Sr3Fe2O8 (R-3m)
functional: r2SCAN+U
electron effective mass in the ab plane: 1.4 m_e
electron mass parallel to the c-axis: 24 m_e